{"formula": "L12 Co3Ti", "sg": "Pm-3m", "xc": "GGA-PBEsol", "remark": "the magnetic order is undecided", "total spin moment [μB/formula unit]": 0.63}
{"formula": "Fe4MnHf", "sg": "F-43m", "xc": "r²SCAN", "total spin moment [μB/formula unit]": 11.51}
{"formula": "GdRbSe2", "sg": "R-3m", "xc": "MS-PBEl", "remark": "other calculations of this phase find no net moment", "total spin moment [μB/formula unit]": 7.0}
{"formula": "TiTl2O3", "sg": "Pnma", "xc": "r²SCAN", "total spin moment [μB/formula unit]": 0.00}
{"formula": "Na2ZrB2O6", "sg": "R-3", "xc": "r²SCAN", "total spin moment [μB/formula unit]": 0.00}
{"formula": "Rb2Cr3Se4", "sg": "Cm", "xc": "r²SCAN+rVV10", "remark": "the magnetic order is undecided", "total spin moment [μB/formula unit]": 0.00}
{"formula": "In11Ni6Gd5", "sg": "Cmmm", "xc": "PBE+U", "remark": "another spin order may be lower", "total spin moment [μB/formula unit]": 36.01}
{"formula": "InPd4Mn3", "sg": "Pmma", "xc": "r²SCAN", "total spin moment [μB/formula unit]": 0.00}
{"formula": "Mo2Cs3N5", "sg": "I41", "xc": "r²SCAN", "total spin moment [μB/formula unit]": 0.00}
{"formula": "NiPd2Ta", "sg": "P4/mmm", "xc": "vdW-DF2", "remark": "another spin order may be lower", "total spin moment [μB/formula unit]": 0.66}
{"formula": "In4Se", "sg": "I4/m", "xc": "r²SCAN+rVV10", "total spin moment [μB/formula unit]": 0.00}
{"formula": "HgB2O3F2", "sg": "C2", "xc": "r²SCAN+rVV10", "total spin moment [μB/formula unit]": 0.00}
{"formula": "AlGeO6As", "sg": "P1", "xc": "r²SCAN", "total spin moment [μB/formula unit]": 0.00}
{"formula": "Y4Se3S", "sg": "R-3m", "xc": "r²SCAN+rVV10", "total spin moment [μB/formula unit]": 0.00}
{"formula": "TlCeFeS3", "sg": "Cmcm", "xc": "r²SCAN+rVV10", "total spin moment [μB/formula unit]": 0.00}
{"formula": "Hf4BN3", "sg": "Pm-3m", "xc": "r²SCAN", "total spin moment [μB/formula unit]": 0.00}
{"formula": "Ge2RuO6", "sg": "P-31m", "xc": "r²SCAN", "remark": "the magnetic order is undecided", "total spin moment [μB/formula unit]": 0.00}
{"formula": "Ga2Si2O7", "sg": "C2/c", "xc": "r²SCAN", "total spin moment [μB/formula unit]": 0.00}
{"formula": "Mn2NaO4", "sg": "R-3m", "xc": "r²SCAN", "total spin moment [μB/formula unit]": 2.00}
{"formula": "Cs2MoI3Br3", "sg": "P-3m1", "xc": "rev-vdW-DF2", "remark": "another spin order may be lower", "total spin moment [μB/formula unit]": 2.00}
{"formula": "SmLi", "sg": "Pm-3m", "xc": "r²SCAN", "remark": "4f moments left out", "total spin moment [μB/formula unit]": 0.4}
{"formula": "ScNbO4", "sg": "C2/c", "xc": "r²SCAN", "total spin moment [μB/formula unit]": 0.00}
{"formula": "Au4Ag12Te7Se", "sg": "P1", "xc": "r²SCAN", "total spin moment [μB/formula unit]": 0.00}
{"formula": "RaP2F12", "sg": "P-4m2", "xc": "r²SCAN+rVV10", "total spin moment [μB/formula unit]": 0.00}
{"formula": "Al2Pt2Mg", "sg": "P-3m1", "xc": "r²SCAN", "total spin moment [μB/formula unit]": 0.00}
{"formula": "TlEr", "sg": "Pm-3m", "xc": "GGA-PBEsol", "remark": "other calculations of this phase find no net moment", "total spin moment [μB/formula unit]": 2.41}
{"formula": "spinel CdAl2S4", "sg": "Fd-3m", "xc": "HSEsol", "total spin moment [μB/formula unit]": 0.00}
{"formula": "InGaTe2", "sg": "Pm", "xc": "HSE06+D3", "total spin moment [μB/formula unit]": 0.00}
{"formula": "AcGeO2N", "sg": "P21", "xc": "r²SCAN", "total spin moment [μB/formula unit]": 0.00}
{"formula": "6R-CaGe2", "sg": "R-3m", "xc": "r²SCAN", "total spin moment [μB/formula unit]": 0.00}
{"formula": "ScMg5Pd4", "sg": "P4/mmm", "xc": "r²SCAN", "total spin moment [μB/formula unit]": 0.00}
{"formula": "ScGaSb2", "sg": "Pmn21", "xc": "r²SCAN+rVV10", "total spin moment [μB/formula unit]": 0.00}